compound  space group  method  net spin moment [μB/atom]
VMoSiC3  P3m1  DFT (r2SCAN)  0.1